Simulation summary

CrRh4Ge2 (R-3m); r²SCAN; mean atoms-in-molecules (AIM) charge on Cr: 1.01 e; mean atoms-in-molecules (AIM) charge on Rh: -0.46 e; mean atoms-in-molecules (AIM) charge on Ge: 0.41 e
glassy Si46C54 (at.%, density 2.572 g/cm³); r2SCAN+rVV10 (remark: a learned potential made the glass; the glass is under strong stress); phonon heat capacity C_v(500 K) in the harmonic approximation: 1.04 J g⁻¹ K⁻¹; phonon heat capacity C_v(600 K) in the harmonic approximation: 1.10 J g⁻¹ K⁻¹
Rb3KTl2H6 (P-3m1); r2SCAN shifted to the HSE06 gap; calculated absorption onset energy minus bandgap: 0.51 eV; direct optical absorption onset E_onset at 10 μm⁻¹: 3.01 eV; optical absorption coefficient for vertical transitions at a wavelength of 589 nm: 0.00 per μm; ideal solar cell efficiency for a 0.5 μm thick absorber with direct absorption only: 5.0 %
VTe (P4/nmm), T/K = 600; r2SCAN+rVV10; 50% thermal conductivity accumulation frequency at 100 nm grain size: 55 1/cm; 90% thermal conductivity accumulation frequency at 100 nm grain size: 234 1/cm
LiCoInF6 (P4_2nm); r2SCAN+U; calculated band gap E_g: 3.57 eV
YCuSnTe3 (Cmcm); r2SCAN+rVV10; hole effective mass along a: 0.36 m_e; hole effective mass along b: 0.71 m_e; hole mass parallel to the c-axis: 1.3 m_e
Rb2MoI2Cl4 (I4/mmm); r2SCAN+U+rVV10; splitting between the top valence band and the next same-spin band: 0.00 eV
Tb3Co2Ge4 (C2/m); r²SCAN; Tb 5d projected DOS at the Fermi level (states/eV per Tb atom): 0.54; Co 3d projected DOS at the Fermi level (states/eV per Co atom): 0.74; Ge 4s projected DOS at the Fermi level (states/eV per Ge atom): 0.020; Ge 4p projected DOS at the Fermi level (states/eV per Ge atom): 0.19
Mn2GeBr6 (P-31m); DFT-LDA (remark: without LO-TO splitting); highest optical phonon frequency at Γ: 208 1/cm
Pd3Ga2 (R-3m); r²SCAN; interband imaginary permittivity ε″ at 3 eV: 9.0; interband imaginary permittivity ε″ at 5 eV: 7.5
Na(110) on C-terminated WC(0001); r2SCAN+rVV10; separation work: 2.11 J/m²; work of adhesion (capped at twice the metal surface energy): 0.53 J/m²; contact angle (CA): 0 deg; vertical distance across the interface: 1.80 Å
VB4O7 (Cmcm), T/K = 600; r2SCAN+U; phonon thermal conductivity (κ_ph): 13 W/m·K; k_L (no isotope scattering): 13 W/m·K; lattice thermal conductivity at a crystallite size of 100 nm: 9.1 W/m·K; lattice thermal diffusivity: 3.0 mm²/s; isochoric heat capacity per unit volume: 4.28 MJ/(m³ K); mode-heat-capacity-weighted average anharmonic linewidth as a percentage of frequency: 1.7
MoNiSi2 (P4/nmm); r²SCAN; D(E) averaged from about 0.2 eV below to about 0.2 eV above E_F: 0.221 states/eV per atom; isotropic shear modulus μ (Hill approximation): 119.6 GPa; aggregate Young's modulus Y (VRH): 300.8 GPa; elastic modulus C11: 337.9 GPa; elastic modulus C12: 167.3 GPa; elastic modulus C13: 133.6 GPa
TeO3 (Pna2_1); r2SCAN shifted to the HSE06 gap; static index of refraction (electronic only): 2.02; ε_∞: 4.08; RI at 589 nm: 2.09; Δn (long-wavelength limit): 0.061; optical anisotropy Δn (589 nm): 0.061; Abbe number V_d: 19
Sr2Pd2SbAs (C2/m); optB88-vdW; energy relative to the composition-weighted average of SrPdSb and SrPdAs in their P63/mmc forms: 5.467 meV atom⁻¹
CsAuZnTe2 (Cmme); GGA-PBEsol; frequency of the lowest Γ-point optical mode (negative values denote imaginary frequencies): 18.29 1/cm; average high-frequency dielectric constant: 6.988; directionally averaged long-wavelength refractive index: 2.643